When a (331)-oriented surface of C15 YCo2 is calculated with r2SCAN meta-GGA, the work function is 3.17 eV.
When a (001)-oriented surface of chalcopyrite TlCuS2 (I-42d) (top layer a half layer of TlCu, then 2 S) is calculated with r2SCAN meta-GGA, the work function is 4.03 eV.
We ran r²SCAN+rVV10 on a (021)-oriented surface of orthorhombic TaSe5 (Cmcm) (top layer Se, then Se and Se) and found that its work function is 4.70 eV.
We ran r2SCAN meta-GGA on a (101)-oriented surface of L10 CoPt and found that its work function is 5.06 eV.
When Br substituting for Se (BrSe) (next to 2 Mo and 1 Sn) in a sheet of SnMoSe4 (1 in 24) is calculated with DFT (PBEsol), the work function is 5.22 eV.
We ran r2SCAN meta-GGA on the (110) surface of Sm (Fm-3m) (ending in half a plane of Sm over Sm) and found that its work function is 3.14 eV. In the lab, Sm (rhombohedral, R-3m) shows a work function of 2.7 eV.
When a (111)-oriented surface of cubic BaSr2Ca (Fm-3m) (top layer a half layer of Ba, then Sr) is calculated with r2SCAN meta-GGA, the work function is 2.36 eV.
When the (100) surface of Ta3Al (Pm-3n) is calculated with r2SCAN meta-GGA, the work function is 4.00 eV.